Simulation summary

MACE-MPA-0 (machine-learned potential) run on orthorhombic Zn2GaMg (space group Pmma, No. 51), +1% [001] uniaxial strain finished: volume = 17.3 A^3/atom
r2SCAN run on monoclinic Ba8Pt3Ag2 (space group C2/m, No. 12) finished: elastic constant C44 = 9.5 GPa, elastic constant C55 = 10.6 GPa, elastic constant C66 = 6.4 GPa, elastic constant C15 = 0.4 GPa, elastic constant C25 = 0.9 GPa, elastic constant C35 = -1.4 GPa
r2SCAN+U+rVV10 run on monoclinic nickel(II) tetrachloroaluminate (space group C2/c, No. 15) finished: calculated bandgap = 3.25 eV
r2SCAN run on chalcopyrite copper aluminium disulphide finished: average atomic basin volume of copper from Bader analysis = 13.8 Å³, average atomic basin volume of aluminum from Bader analysis = 5.2 Å³, average atomic basin volume of sulfur from Bader analysis = 27.2 Å³
r2SCAN run on tetragonal HfRh4In3 (space group I4/mmm, No. 139) finished: E_form = -0.70 eV atom⁻¹
r2SCAN run on tetragonal Ba2Pt4Ga3Al (space group P-4m2, No. 115) finished: average Ba Bader charge = 1.29 e, average Pt Bader charge = -1.42 e, average Ga Bader charge = 0.47 e, average Al Bader charge = 1.69 e
r2SCAN with HSE06 band edges run on β-lutetium disilicate, Si self-interstitial (remark: further charges may be stable) finished: ε(4+/2+) − Ev = 2.77 eV, Ec − ε(4+/2+) = 3.77 eV, ε(2+/1+) − Ev = 3.96 eV, Ec − ε(2+/1+) = 2.57 eV, ε(1+/0) − Ev = 4.47 eV, Ec − ε(1+/0) = 2.07 eV
PBEsol run on triclinic Al5GaN5As (space group P1, No. 1), biaxial ε∥ = -1.2%, (001) plane finished: orientationally averaged effective hole mass (harmonic average) = 0.739 m0, energy difference ΔE with respect to the unstrained lattice = 3.083 meV atom⁻¹, ⟨σ∥⟩ (tension positive) = -3.420 GPa
HSE06+SOC run on junction between GeSn (12.5% Sn) and SiSn (12.5% Sn) on a (001) Si0.375Ge0.625 substrate finished: conduction band offset of Si0.875Sn0.125 with respect to Ge0.875Sn0.125 = -0.300 eV, valence band offset of Ge0.875Sn0.125 with respect to Si0.875Sn0.125 = 0.809 eV, calculated Eg(Si0.875Sn0.125) = 0.830 eV
r2SCAN+U run on tetragonal NiMnTeO6 (space group P42nm, No. 102), T/K = 600 finished: phonon frequency at which cumulative κ_lat reaches 50% of the total = 93 1/cm, phonon frequency at which cumulative κ_lat reaches 90% of the total = 191 1/cm
HSE06+D3 run on trigonal InGa3Te3Se (space group P3m1, No. 156) finished: lowest zone-center optical phonon frequency (negative if imaginary) = 12.13 1/cm
r2SCAN+rVV10 run on MnTl2SnPo4 (space group I-42m) finished: average atomic basin volume of manganese from Bader analysis = 17.6 Å³, average atomic basin volume of thallium from Bader analysis = 30.1 Å³, average atomic basin volume of tin from Bader analysis = 26.0 Å³, average atomic basin volume of polonium from Bader analysis = 41.6 Å³
vdW-DF-C09 run on Ta2Nb5 (space group R-3m), (10-11) surface, 7.9 Å film (remark: doubtful: it includes the strain energy of another functional's geometry) finished: specific surface energy = 2.98 J/m²
MACE-MPA-0 (machine-learned potential) run on rhombohedral CaNiF6 (space group R-3, No. 148), biaxial ε∥ = +3.6%, (11-20) plane finished: volume = 15.7 A^3/atom
r2SCAN+rVV10, for one domain at 0 K run on wurtzite zinc telluride (space group P63mc, No. 186) finished: abs(d33) = 1.0 pC/N
r2SCAN run on CdWN2 (space group P63mc) finished: lowest zone-center optical phonon frequency (negative if imaginary) = 32.47 1/cm
PBEsol run on rhombohedral NaDyS2 (space group R-3m, No. 166), biaxial ε∥ = -1%, (11-20) plane (remark: without LO-TO splitting) finished: highest phonon wavenumber at q = 0 (without LO–TO splitting) = 268 1/cm
r2SCAN+rVV10 run on P6/mmm VB2(10-11) on Fm-3m VH2(111) finished: W_sep = 2.34 J/m², smallest cross-interface atomic separation = 1.38 Å, Φ(VB2) − Φ(VH2) = 0.19 eV
r2SCAN run on monoclinic HgCd5O6 (space group C2/m, No. 12) finished: minimum Cd–O interatomic distance = 2.30 Å, minimum Hg–O interatomic distance = 2.41 Å
PBEsol run on cubic Al3BN4 (space group P-43m, No. 215) finished: lowest zone-center optical phonon frequency (negative if imaginary) = 331.4 1/cm
r2SCAN run on tetragonal MgAg6Au (space group P4/mmm, No. 123) finished: density of states at the Fermi level with spin-orbit coupling = 0.25 per eV per atom
r2SCAN run on tetragonal MnRh4In3 (space group P4/mmm, No. 123) finished: bare intraband plasma frequency ħω_p = 4.08 eV, minimum unscreened plasma energy over polarizations = 3.97 eV, energy of the lowest plasmon mode = 12.76 eV, total solar absorptance of an opaque surface = 46 %, luminous transmittance of a 10 nm thick film = 26 %, hyperbolic bandwidth = 0.00 eV
AK13 run on In3Al4P4As3 (space group R3m) finished: calculated direct gap Eg,dir = 1.801 eV
rev-vdW-DF2 run on calcite-type FeBO3 (space group R-3c) finished: spin moment of iron = 3.67 Bohr magnetons [measured: ordered moment 4.7 μB (for Fe, 77 K)]
r2SCAN+rVV10 with HSE06 band edges run on rhombohedral PbSnTe2 (space group R3m, No. 160), H interstitial, in the growth limit that most favours this defect (remark: further charges may be stable) finished: formation energy with the Fermi level at midgap = 0.96 eV
r2SCAN run on monoclinic Na2AgF6 (space group P21/c, No. 14) finished: bulk modulus divided by modulus of rigidity = 1.63, speed of longitudinal sound waves = 3.23 km/s, shear sound velocity = 1.88 km/s, Debye velocity = 2.08 km/s, characteristic Debye temperature Θ = 257 K, minimum lattice thermal conductivity κ_min = 0.67 W m-1 K-1
HSE06 run on monoclinic Sr2NdBiO6 (space group P21/c, No. 14) (remark: 4f levels left out) finished: calculated minimum direct band gap = 3.89 eV, calculated band gap including spin-orbit coupling = 3.58 eV, calculated lowest direct energy gap with spin–orbit effects = 3.91 eV
r2SCAN run on Ni2RhSi2 (space group C2/m) finished: ρ × λ (worst axis) = 34.2 ×10⁻¹⁶ Ω m²
LDA run on Bi2S3 (space group P21/c) finished: lowest zone-center optical phonon frequency (negative if imaginary) = 20.01 1/cm
HSE06+BSE run on ilmenite-type sodium metaniobate finished: binding energy of the lowest zero-momentum exciton = 1.271 eV, photon energy of the first optically allowed exciton resonance = 4.551 eV, refractive index at 589 nm including excitonic effects = 2.118
r2SCAN+rVV10 run on Cu15Si4(110)/V2AlC(0001) finished: W_sep = 4.19 J/m², smallest cross-interface atomic separation = 2.38 Å, Φ(Cu15Si4) − Φ(V2AlC) = -0.31 eV
r2SCAN run on trigonal GdDyCu2O4 (space group P-3m1, No. 164) finished: electron density-of-states effective mass = 1.9 m0, Nc at 300 K = 6.8e+19 per cm³, gap to the next-higher conduction band in the same spin channel = 0.00 eV, mh* = 4.3 m0, mh* (DOS) = 14 m0, effective valence band density of states (300 K) = 1.3e+21 per cm³